r²SCAN+rVV10 run on monoclinic Rb2Sb4S7 in P2_1/c finished: formation energy = -0.7 eV per atom
r²SCAN+U+rVV10 run on monoclinic KMn2InCl8 in C2/m finished: formation energy = -1.6 eV per atom
DFT-r2SCAN run on orthorhombic In8TeSeS2 in Pmm2, m/n superlattice, m = 2, n = 2 finished: formation energy = -0.4 eV per atom
r²SCAN+rVV10 run on C17H22O5S in P1 finished: formation energy = -0.3 eV per atom
PET-OMat-S+D3(BJ) (machine-learned potential) run on tetragonal Cd4ZnS5 in I-4m2 finished: formation energy = -0.7 eV per atom
r²SCAN+rVV10 run on CsHf4N5 in P63/mmc finished: formation energy = -1.6 eV per atom
DFT-PBEsol run on orthorhombic Pt4ZnCuAl2 in Cmmm finished: formation energy = -0.8 eV per atom
rVV10 run on monoclinic LiSrBO3 in P2_1/c finished: formation energy = -2.8 eV per atom